Y2AlB2 (space group #65)
functional: r2SCAN meta-GGA
ρλ along the worst axis: 26.8 ×10⁻¹⁶ Ω m²

Rh5PdIn6 (space group Cmmm)
functional: r2SCAN meta-GGA
ρλ along the worst axis: 18.8 ×10⁻¹⁶ Ω m²

Sr2Ag2Ge (space group C2/c)
functional: r2SCAN meta-GGA
ρλ along the worst axis: 141 ×10⁻¹⁶ Ω m²

Fe4Pd3Pt2 (space group C2/m)
functional: r2SCAN meta-GGA
ρλ along the worst axis: 13.6 ×10⁻¹⁶ Ω m²
transport spin polarization P_t: 62 %

TiIn (space group #62)
functional: r2SCAN meta-GGA
ρλ along the worst axis: 27.1 ×10⁻¹⁶ Ω m²

SrRu2Ga3 (space group #63)
functional: r2SCAN meta-GGA
ρλ along the worst axis: 33.0 ×10⁻¹⁶ Ω m²

Hf3Fe2Pd (space group #123)
functional: r2SCAN meta-GGA
ρλ along the worst axis: 14.6 ×10⁻¹⁶ Ω m²
transport spin polarization P_t: 51 %

HfNiRhAu (space group #47)
functional: r2SCAN meta-GGA
ρλ along the worst axis: 52.5 ×10⁻¹⁶ Ω m²

LaAu10Al2 (space group Fmmm)
functional: r2SCAN meta-GGA
ρλ along the worst axis: 21.0 ×10⁻¹⁶ Ω m²

BaScGa (space group P4/nmm)
functional: r2SCAN meta-GGA
ρλ along the worst axis: 239 ×10⁻¹⁶ Ω m²

Mg6Pt5Ag (space group P2/m)
functional: r2SCAN meta-GGA
ρλ along the worst axis: 18.3 ×10⁻¹⁶ Ω m²

LaCo3 (space group #166)
functional: r2SCAN meta-GGA
ρλ along the worst axis: 41.7 ×10⁻¹⁶ Ω m²

HfNiCuSi2 (space group I-4m2)
functional: r2SCAN meta-GGA
ρλ along the worst axis: 16.9 ×10⁻¹⁶ Ω m²

rhombohedral Th2Fe7 (space group #166)
functional: r2SCAN meta-GGA
ρλ along the worst axis: 25.7 ×10⁻¹⁶ Ω m²
transport spin polarization P_t: 6 %

La2YGa2 (space group #127)
functional: r2SCAN meta-GGA
ρλ along the worst axis: 22.5 ×10⁻¹⁶ Ω m²

Y3GaTe2 (space group #71)
functional: r²SCAN+rVV10
ρλ along the worst axis: 80.2 ×10⁻¹⁶ Ω m²

V4GaSiN2 (space group #187)
functional: r2SCAN meta-GGA
ρλ along the worst axis: 39.6 ×10⁻¹⁶ Ω m²

La3Rh2In3Ge (space group P-62m)
functional: r2SCAN meta-GGA
ρλ along the worst axis: 30.6 ×10⁻¹⁶ Ω m²

Nb2V3W (space group #166)
functional: r2SCAN meta-GGA
ρλ along the worst axis: 24.8 ×10⁻¹⁶ Ω m²

Sc2W4Si5 (space group #72)
functional: r2SCAN meta-GGA
ρλ along the worst axis: 38.7 ×10⁻¹⁶ Ω m²

GdCr4Al8 (space group #139)
functional: r2SCAN meta-GGA
ρλ along the worst axis: 60.1 ×10⁻¹⁶ Ω m²

LaZrGe (space group #139)
functional: r2SCAN meta-GGA
ρλ along the worst axis: 70.4 ×10⁻¹⁶ Ω m²
transport spin polarization P_t: 26 %

MgNb3Fe8 (space group R3m)
functional: r2SCAN meta-GGA
ρλ along the worst axis: 20.6 ×10⁻¹⁶ Ω m²
transport spin polarization P_t: 1 %

Zr4Ti3 (space group #176)
functional: r2SCAN meta-GGA
ρλ along the worst axis: 25.0 ×10⁻¹⁶ Ω m²